When a neutral vacancy on the oxygen sublattice (V_O) in hexagonal La10Si8O3 (P6/mmm) (O-rich) is calculated with r²SCAN, the defect formation energy is 6.20 eV.
We ran r²SCAN on a neutral Sc vacancy (next to 3 As, 1 Sb and 2 Te) in Sc6Sb2As3Te (C2/m) (36-atom cell, from the pure elements) and found that its defect formation energy is 3.11 eV.
When a neutral vacancy on the iron sublattice (V_Fe) in trigonal Fe2TiBa3O9 (P-3m1) (30-atom cell, from the pure elements) is calculated with r²SCAN, the defect formation energy is 6.60 eV.
We ran r2SCAN+U on a neutral Ni vacancy in Sr3Ni2O6 (R-3c) (site 6a at 0 0 0.25, Ni-rich) and found that its defect formation energy is 4.50 eV.
When a neutral vacancy on the cadmium sublattice (V_Cd) in tetragonal ordered CdS0.5Se0.5 (I4_1/amd) (32-atom cell, from the pure elements) is calculated with MS0 (remark: doubtful: it includes the strain energy of another functional's geometry), the defect formation energy is 2.43 eV.
We ran r²SCAN on a neutral vacancy on the iron sublattice (V_Fe) in alpha-iron disilicide (Fe-rich) and found that its defect formation energy is 0.66 eV.
We ran GGA-PBEsol on a neutral antimony antisite on the calcium site (Sb_Ca) in tetragonal ScCaSb (I4/mmm) (30-atom cell, from the pure elements) and found that its defect formation energy is 1.13 eV.
We ran r2SCAN+SOC on a neutral native thallium interstitial (Tl_i) in monoclinic Tl2ThLi2S4 (C2/m) (36-atom cell, from the pure elements) (remark: doubtful: it includes the strain energy of another functional's geometry) and found that its defect formation energy is 1.44 eV.
When a neutral P vacancy in SrZnPF (P4/nmm) (P-rich) is calculated with r²SCAN, the defect formation energy is 2.85 eV.
We ran DFT-LDA on a neutral arsenic antisite on the aluminum site (As_Al) in orthorhombic Al2GaBAs4 (Pmm2) (64-atom cell, from the pure elements) (remark: doubtful: it includes the strain energy of another functional's geometry) and found that its defect formation energy is 2.45 eV.
We ran GGA-PBEsol on a neutral carbon interstitial (C_i) in orthorhombic Ni2RhTa (Amm2) (32-atom cell, from the pure elements) and found that its defect formation energy is 1.62 eV.
We ran PET-OMat-S (machine-learned potential) on a neutral vacancy on the rhodium sublattice (v_Rh) (next to 8 Rh and 4 V) in tetragonal GaRh6V (P4/mmm) (32-atom cell, from the pure elements) and found that its defect formation energy is 2.03 eV.
When a neutral vacancy on the phosphorus sublattice (V_P) (site 3 of 4) in monoclinic In5NP4 (Cm) (30-atom cell, from the pure elements) is calculated with DFT-LDA (remark: doubtful: it includes the strain energy of another functional's geometry), the defect formation energy is 2.34 eV.
We ran PET-OMat-S (machine-learned potential) on a neutral tin antisite on the indium site (Sn_In) (10-fold site) in hexagonal SnIn5Sr3Ba2 (P-6m2) (33-atom cell, from the pure elements) and found that its defect formation energy is -0.31 eV.
When a neutral vacancy on the oxygen sublattice (V_O) in double perovskite WFeCa2O6 (P2_1/c) (site 4e at 0.37 0.22 0.05, O-rich) is calculated with r2SCAN+U, the defect formation energy is 5.81 eV.
We ran GGA-PBEsol on a neutral vacancy on the tellurium sublattice (V_Te) in hexagonal PdBaTe (P6_3/mmc) (24-atom cell, from the pure elements) and found that its defect formation energy is 4.01 eV.